Simulation summary

## LiCuPdF6 [Pc]
r2SCAN+U results
cell volume V (18 atoms): 204.3 Å³

## Al2B2AsP2Sb [P1, No. 1]
GGA-PBEsol results
cell volume V: 141.8 Å³
number of formula units Z: 1

## TbMoSi [P4/nmm, No. 129]
r²SCAN results
cell volume V: 117.1 Å³
number of atoms in the cell: 6

## MoAs (molybdenum monoarsenide) [P63/mmc, No. 194]
optB88-vdW results
cell volume V: 65.51 Å³
number of atoms in the cell: 4

## FePt (iron platinum) [Pm-3m, No. 221]
GGA-PBEsol results
remark: not the ground state
cell volume V (Z = 1): 27.56 Å³

## PbSb2O6-type SrSb2O6 [P-31m]
r2SCAN+rVV10 results
cell volume V: 129.2 Å³
number of formula units Z: 1
volume per atom: 14.35 Å³

## zirconium nickel tin half-Heusler
GGA-PBEsol results
cell volume V: 223.7 Å³
number of formula units Z: 4

## Ga4Sb3As7 [R3, No. 146]
r²SCAN results
cell volume V (hexagonal axes): 1096 Å³
number of formula units Z: 3